Computed values

Task: estimate the r²SCAN result for Pt3Y2Si in #7.
Answer: unit cell volume 463.4 Å³ and number of formula units Z 4

Q: What does r²SCAN give for CoRh4 in R-3m?
A: The unit cell volume (hexagonal axes) is 199.3 Å³, the number of atoms in the cell is 15 and the volume per atom is 13.29 Å³.

Task: estimate the SevenNet-0 (machine-learned potential) result for InAu2LaO4 in #164.
Answer: unit cell volume (8 atoms) 141.9 Å³

Task: estimate the PET-OMat-S+D3(BJ) (machine-learned potential) result for CdI2-type SnSe2.
Answer: unit cell volume (Z = 1) 77.16 Å³

Task: estimate the HSE result for BiYO2Se in #63.
Answer: unit cell volume (20 atoms) 357.1 Å³ and volume per atom 17.86 Å³

Task: estimate the PET-OMAD-S (machine-learned potential) result for SnPb2SeTe2 in #5.
Answer: unit cell volume 371.5 Å³ and number of formula units Z 2

Task: estimate the r2SCAN+D3(BJ) result for Al2GaAs3 in #156.
Answer: unit cell volume 135.1 Å³ and number of formula units Z 1

Task: estimate the rev-vdW-DF2 result for SnS in #11.
Answer: unit cell volume 97.01 Å³ and number of formula units Z 2

Task: estimate the LDA result for Zn2TiSb in #123.
Answer: unit cell volume (4 atoms) 64.22 Å³

Task: estimate the r²SCAN result for ScNb2Pd in P4mm.
Answer: unit cell volume (4 atoms) 73.08 Å³

Q: What does GGA-PBEsol give for Bi2In2CdMg3 in #69?
A: The unit cell volume is 790.2 Å³ and the number of atoms in the cell is 32.

Task: estimate the HSE result for In5Al3Ni4 in #215.
Answer: unit cell volume 214.2 Å³ and number of atoms in the cell 12

Task: estimate the r²SCAN result for FeCoNi2 in P4/mmm.
Answer: unit cell volume 43.48 Å³ and number of atoms in the cell 4

Task: estimate the LDA result for CuHfSc2 in #123.
Answer: unit cell volume 73.32 Å³ and number of formula units Z 1

Q: What does AM05 give for Ga2Ni3Ba in #191?
A: The unit cell volume is 95.86 Å³, the number of formula units Z is 1 and the volume per atom is 15.98 Å³.

Q: What does GGA-PBE give for ferruccite (NaBF4) in Cmcm?
A: The unit cell volume (Z = 4) is 308.6 Å³.

Task: estimate the r2SCAN+rVV10 result for HgMnH6 in C2/m.
Answer: unit cell volume 161.6 Å³, number of formula units Z 2 and volume per atom 10.10 Å³

Q: What does LDA give for AlPd2Pt in #123?
A: The unit cell volume (Z = 1) is 56.07 Å³.

Task: estimate the vdW-DF3-opt2 result for PdSeS in #29.
Answer: unit cell volume (Z = 4) 242.2 Å³

Task: estimate the rVV10 result for V2Te in #129.
Answer: unit cell volume 112.9 Å³ and number of atoms in the cell 6

Task: estimate the rVV10 result for Ge2SbGaTe5 in #156.
Answer: unit cell volume (Z = 1) 269.7 Å³ and volume per atom 29.97 Å³

Q: What does r2SCAN+rVV10 give for InPt3As5 in #147?
A: The unit cell volume is 1351 Å³ and the number of atoms in the cell is 72.

Task: estimate the r²SCAN result for Ga5Pd3Sr in #63.
Answer: unit cell volume 679.3 Å³ and number of atoms in the cell 36

Task: estimate the r²SCAN result for NbBeKO4 in #173.
Answer: unit cell volume (Z = 2) 217.6 Å³ and volume per atom 15.54 Å³